Calculated properties

We ran r2SCAN on TiAgIn2 (space group P4/mmm) and found that its elastic modulus c11 is 135 GPa, its elastic modulus c12 is 50.8 GPa, its elastic modulus c13 is 73.2 GPa, its elastic modulus c33 is 131 GPa, its elastic modulus c44 is 50.8 GPa and its elastic modulus c66 is 53.4 GPa.